Simulation summary

Formula; Symmetry; Theory; Remark; Result
Hf2Se3S3; Pm, #6; r2SCAN and r2SCAN+rVV10; signs depend on the cell's orientation; "Pockels coefficient (r53) -0.23 pm/V; Pockels coefficient (r42) 0.17 pm/V; Pockels coefficient (r21) 0.16 pm/V; Pockels coefficient (r23) 0.00 pm/V"
Zn4CdO5; I-4m2, #119; DFT-r2SCAN; signs depend on the cell's orientation; "Pockels coefficient (r13) -5.85 pm/V; Pockels coefficient (r51) -5.09 pm/V"
AgMgInF6; P42nm; DFT-r2SCAN; signs depend on the cell's orientation; "Pockels coefficient (r51) 0.26 pm/V; Pockels coefficient (r33) -0.24 pm/V; Pockels coefficient (r13) 0.23 pm/V"
Ga2AuCuO4; P-6m2, #187; DFT-r2SCAN; signs depend on the cell's orientation; Pockels coefficient (r22) -0.11 pm/V
Cd4TeSe3; Pmm2; r2SCAN and r2SCAN+rVV10; signs depend on the cell's orientation; "Pockels coefficient (r42) 4.33 pm/V; Pockels coefficient (r51) -4.22 pm/V; Pockels coefficient (r23) 4.18 pm/V; Pockels coefficient (r13) -4.13 pm/V; Pockels coefficient (r33) 0.04 pm/V"
Pr4Na5Ge4O16F; I-4, #82; DFT-r2SCAN; signs depend on the cell's orientation; "Pockels coefficient (r63) 0.71 pm/V; Pockels coefficient (r13) -0.25 pm/V; Pockels coefficient (r51) 0.25 pm/V; Pockels coefficient (r41) 0.22 pm/V"
SnZnSr2S5; Cmc21, #36; DFT-r2SCAN; signs depend on the cell's orientation; "Pockels coefficient (r13) 1.52 pm/V; Pockels coefficient (r23) -1.21 pm/V; Pockels coefficient (r51) 1.03 pm/V; Pockels coefficient (r42) -0.31 pm/V; Pockels coefficient (r33) 0.02 pm/V"
alpha-cristobalite SiO2; P41212, #92; DFT-r2SCAN; signs depend on the cell's orientation; Pockels coefficient (r41) 0.04 pm/V
Ca4LaO10B3; Cm, #8; DFT-r2SCAN; signs depend on the cell's orientation; "Pockels coefficient (r23) -0.66 pm/V; Pockels coefficient (r13) 0.56 pm/V; Pockels coefficient (r62) -0.56 pm/V; Pockels coefficient (r51) 0.20 pm/V"
PdB2O4; I-42d, #122; DFT-r2SCAN; signs depend on the cell's orientation; "Pockels coefficient (r41) 0.09 pm/V; Pockels coefficient (r63) 0.01 pm/V"
V2O5; Cc, #9; DFT-r2SCAN; signs depend on the cell's orientation; "Pockels coefficient (r33) -16.2 pm/V; Pockels coefficient (r11) -14.8 pm/V; Pockels coefficient (r42) -7.05 pm/V; Pockels coefficient (r62) -6.32 pm/V; Pockels coefficient (r51) -5.68 pm/V; Pockels coefficient (r31) 3.32 pm/V"
Ga2BaGeS6; P1, #1; DFT-r2SCAN; signs depend on the cell's orientation; "Pockels coefficient (r31) -0.67 pm/V; Pockels coefficient (r41) -0.67 pm/V; Pockels coefficient (r13) -0.60 pm/V; Pockels coefficient (r63) -0.56 pm/V; Pockels coefficient (r52) -0.55 pm/V; Pockels coefficient (r53) -0.47 pm/V"
K2Be2Si6O15; Cmc21; DFT-r2SCAN; signs depend on the cell's orientation; "Pockels coefficient (r23) -0.20 pm/V; Pockels coefficient (r51) 0.07 pm/V; Pockels coefficient (r13) 0.06 pm/V; Pockels coefficient (r42) 0.06 pm/V; Pockels coefficient (r33) 0.03 pm/V"
Hg2MgSe2S; Cmc21, #36; r2SCAN and r2SCAN+rVV10; signs depend on the cell's orientation; "Pockels coefficient (r33) -11.8 pm/V; Pockels coefficient (r23) 5.95 pm/V; Pockels coefficient (r42) 4.94 pm/V; Pockels coefficient (r13) 4.55 pm/V; Pockels coefficient (r51) 3.72 pm/V"
WSrN3; P1, #1; DFT-r2SCAN; signs depend on the cell's orientation; "Pockels coefficient (r61) -2.01 pm/V; Pockels coefficient (r42) -1.72 pm/V; Pockels coefficient (r23) -1.70 pm/V; Pockels coefficient (r31) 1.60 pm/V; Pockels coefficient (r43) 1.46 pm/V; Pockels coefficient (r12) 1.16 pm/V"
chalcopyrite ZnSiAs2; -; DFT-r2SCAN; signs depend on the cell's orientation; "Pockels coefficient (r63) -2.62 pm/V; Pockels coefficient (r41) -2.51 pm/V"
BeCu2SiS4; I-42m, #121; DFT-r2SCAN; signs depend on the cell's orientation; "Pockels coefficient (r63) 0.55 pm/V; Pockels coefficient (r41) 0.19 pm/V"
Sn3In4O12; P1, #1; DFT-r2SCAN; signs depend on the cell's orientation; "Pockels coefficient (r33) -0.51 pm/V; Pockels coefficient (r11) -0.39 pm/V; Pockels coefficient (r53) 0.36 pm/V; Pockels coefficient (r13) -0.20 pm/V; Pockels coefficient (r31) 0.16 pm/V; Pockels coefficient (r51) -0.13 pm/V"
GaS; R3m, #160; r2SCAN and r2SCAN+rVV10; signs depend on the cell's orientation; "Pockels coefficient (r22) -1.85 pm/V; Pockels coefficient (r33) 0.33 pm/V; Pockels coefficient (r51) 0.13 pm/V; Pockels coefficient (r13) 0.10 pm/V"
LiIO3; P63, #173; DFT-r2SCAN; signs depend on the cell's orientation; "Pockels coefficient (r33) 7.69 pm/V; Pockels coefficient (r51) 5.07 pm/V; Pockels coefficient (r13) 4.82 pm/V; Pockels coefficient (r41) -0.82 pm/V"
CsVO2(SeO3); P21; DFT-r2SCAN; signs depend on the cell's orientation; "Pockels coefficient (r22) 5.11 pm/V; Pockels coefficient (r43) 3.32 pm/V; Pockels coefficient (r12) 2.85 pm/V; Pockels coefficient (r32) 2.56 pm/V; Pockels coefficient (r61) 2.22 pm/V; Pockels coefficient (r41) -2.01 pm/V"
Ba2ZnGe2O7; P-421m; DFT-r2SCAN; signs depend on the cell's orientation; "Pockels coefficient (r41) 0.78 pm/V; Pockels coefficient (r63) 0.23 pm/V"
YSiF7; P21, #4; DFT-r2SCAN; signs depend on the cell's orientation; "Pockels coefficient (r12) -0.79 pm/V; Pockels coefficient (r32) -0.51 pm/V; Pockels coefficient (r52) -0.44 pm/V; Pockels coefficient (r61) -0.43 pm/V; Pockels coefficient (r43) -0.32 pm/V; Pockels coefficient (r63) -0.19 pm/V"